crystal, symmetry, method, result
CdMgSSe, P3m1, r2SCAN+D3(BJ), unit cell volume 304.7 Å³; number of atoms in the cell 12
ZnGa₂GeN₄, I4̄, r2SCAN, cell volume (16 atoms) 181.3 Å³
Ta₄SbSe, Cmmm, r2SCAN, unit cell volume (24 atoms) 540.2 Å³
Nb₃Ni₂Rh₄B₆, P1, r2SCAN, volume of the unit cell 160.8 Å³; number of formula units Z 1
Ga₂TiO₂, C222₁, r2SCAN, unit cell volume 577.2 Å³; number of formula units Z 8; volume per atom 14.43 Å³
orthorhombic BaNi₂P₄, -, HSE06, unit cell volume (14 atoms) 243.8 Å³
PtPd₂NiSiGe₃, Pm, PBEsol, cell volume V (Z = 1) 119.6 Å³; volume per atom 14.95 Å³
Hf₄Ru₇As₆, Im3̄m, PBE, unit-cell volume 542.0 Å³; number of atoms in the cell 34; volume per atom 15.94 Å³
WMoS₄, P3̄m1, r2SCAN+D3(BJ)+SOC, volume of the unit cell (12 atoms) 215.1 Å³
KPo, P63/mmc, PBE, cell volume 186.5 Å³; number of atoms in the cell 4; volume per atom 46.62 Å³
Y5GaN6, P-6m2, PET-OMAD-S (machine-learned potential), cell volume V (Z = 1) 191.6 Å³
SnGe₂Si₇C₂, Cm, PET-OMat-S (machine-learned potential), unit cell volume (24 atoms) 431.6 Å³; volume per atom 17.98 Å³
rock-salt SnTe, Fm-3m, WC, volume of the conventional unit cell (8 atoms) 254.1 Å³; volume per atom 31.76 Å³
KTi₃Bi₃Te, R3̄m, r2SCAN, unit cell volume (hexagonal axes) 1285 Å³; number of formula units Z 6
36R-zinc sulfide, R3m, PET-OMat-S (machine-learned potential), conventional cell volume (hexagonal axes) 1455 Å³; number of atoms in the cell 72
Ag₂AlGaSSe₃, P1, r2SCAN, conventional cell volume (8 atoms) 190.0 Å³
Sn₂Si₃C₄Ge, R3m, rev-vdW-DF2, volume of the conventional unit cell (hexagonal axes) 440.8 Å³; number of formula units Z 3
LuBi₃O₆, P2₁/m, r2SCAN+U, conventional cell volume (Z = 2) 335.2 Å³
MgZn₂S₃, P3m1, r2SCAN+D3(BJ), cell volume V (Z = 1) 121.1 Å³
LiSn, Pm3̄m, PBEsol, unit cell volume (Z = 1) 39.22 Å³
La₂PtBi₂, P6₃/mmc, PBEsol, unit cell volume 296.3 Å³; number of formula units Z 2; volume per atom 29.63 Å³
KOsBr₅, Cmmm, r2SCAN, volume of the conventional unit cell 531.9 Å³; number of atoms in the cell 14
SrZn, Pnma, r2SCAN, cell volume (8 atoms) 251.4 Å³
Na₃LiPtO₄, Cm, MACE-MPA-0 (machine-learned potential), volume of the unit cell 243.1 Å³; number of formula units Z 2; volume per atom 13.51 Å³